Simulation summary

According to PBEsol, CdZnO2 in P3m1 has a cell volume of 55.75 Å³ and a number of atoms in the cell of 4.